DFT results

We ran r2SCAN meta-GGA on the (101) surface plane of La$_2$Ir$_3$Sb$_4$ (space group Pnma) (top layer La, then LaSb, a half layer of Ir and Sb and, on the other side, top layer a half layer of Ir, then Sb, La, La, Ir, 2 Sb, Sb, 2 Ir, Sb, Sb, 2 Ir, Sb, 2 Sb, Ir, La, La, La, Sb, LaSb, 2 Ir and Sb) and found that its mean specific surface energy is 1.11 J/m² and its azimuthally averaged mean surface stress (tensile > 0) is 0.3 N/m.